Simulation summary

Compound	Space group	Case	Functional	Result
AlBN2	R3m	+0.75% uniaxial strain parallel to [0001]	r²SCAN	strain energy 0.913 meV/atom; longitudinal stress in uniaxial tension (+) or compression (−) 5.109 GPa
Al3P2As	P3m1	+2.25% biaxial strain in the (0001) plane, other dimensions held	GFN1-xTB (tight binding)	strain energy 10.56 meV/atom; mean in-plane stress (negative in compression) 3.294 GPa
ordered Li2Si0.5Ge0.5S3	Cm	under biaxial strain of +1.5% in the (001) plane	SOGGA	strain energy 1.674 meV/atom; mean in-plane stress (negative in compression) 1.013 GPa
ordered Hg0.8Zn0.2Se0.2Te0.8	I-4m2	under biaxial strain of -2% in the (001) plane	r²SCAN	strain energy 3.811 meV/atom; mean in-plane stress (negative in compression) -0.928 GPa